KNaTe (Pnma, #62), holes in the valence band by HSE06 + SOC -> peak relaxation-time-normalized power factor at room temperature 6.6 ×10¹⁰ W/(m K² s), peak relaxation-time-normalized power factor at 600 K 15 ×10¹⁰ W/(m K² s), peak relaxation-time-normalized power factor at 900 K 19 ×10¹⁰ W/(m K² s)
Ag2PdSnF8 (P-1), electrons by r²SCAN + SOC (remark: The undoped crystal's own electrons and holes change the coefficient by 10 μV/K or more up to 10¹⁸ per cm³ at 900 K, and the second set's often at heavier doping and lower temperature too. Those values hang on the gap, and on giving electrons and holes the same relaxation time. r2SCAN usually makes a gap too narrow. HSE06 gives these bands a gap of 2.94 eV) -> peak relaxation-time-normalized power factor at room temperature 11 ×10¹⁰ W/(m K² s), peak relaxation-time-normalized power factor at 600 K 14 ×10¹⁰ W/(m K² s), peak relaxation-time-normalized power factor at 900 K 12 ×10¹⁰ W/(m K² s)
K4Na2TeO6 (P21/c, #14), n-type conduction by HSE06 + SOC -> peak relaxation-time-normalized power factor at room temperature 2.8 ×10¹⁰ W/(m K² s), peak relaxation-time-normalized power factor at 600 K 7.6 ×10¹⁰ W/(m K² s), peak relaxation-time-normalized power factor at 900 K 14 ×10¹⁰ W/(m K² s)
AgHgVO4 (C2, #5), n-type conduction by r²SCAN + SOC -> peak relaxation-time-normalized power factor at room temperature 5.2 ×10¹⁰ W/(m K² s), peak relaxation-time-normalized power factor at 600 K 13 ×10¹⁰ W/(m K² s), peak relaxation-time-normalized power factor at 900 K 18 ×10¹⁰ W/(m K² s)
ZrS2 (P63mc), electrons by HSE06 + SOC -> peak relaxation-time-normalized power factor at room temperature 39 ×10¹⁰ W/(m K² s), peak relaxation-time-normalized power factor at 600 K 82 ×10¹⁰ W/(m K² s), peak relaxation-time-normalized power factor at 900 K 120 ×10¹⁰ W/(m K² s)
ZnInAlF6 (Imma, #74), holes in the valence band by HSE06 + SOC (remark: The holes are so heavy that they may hop rather than move in bands, which the calculation assumes) -> peak relaxation-time-normalized power factor at room temperature 11 ×10¹⁰ W/(m K² s), peak relaxation-time-normalized power factor at 600 K 13 ×10¹⁰ W/(m K² s), peak relaxation-time-normalized power factor at 900 K 14 ×10¹⁰ W/(m K² s)
AlTe (P63/mmc), electrons by HSE06 + SOC -> peak relaxation-time-normalized power factor at room temperature 20 ×10¹⁰ W/(m K² s), peak relaxation-time-normalized power factor at 600 K 48 ×10¹⁰ W/(m K² s), peak relaxation-time-normalized power factor at 900 K 77 ×10¹⁰ W/(m K² s)
ordered Hg0.5Zn0.5Se (Cm, #8), holes in the valence band by HSE06 + SOC -> peak τ-scaled power factor σS²/τ at room temperature under the constraint abs(S) ≥ 100 μV K⁻¹ 5.0 ×10¹⁰ W/(m K² s), peak τ-scaled power factor σS²/τ at 600 K under the constraint abs(S) ≥ 100 μV K⁻¹ 22 ×10¹⁰ W/(m K² s)